First-principles data

- Ba2MnH7 (Cm): r²SCAN E_form -0.42 eV per atom
- B4NPAs2 (Pm): MACE-MPA-0 (machine-learned potential) E_form -0.06 eV per atom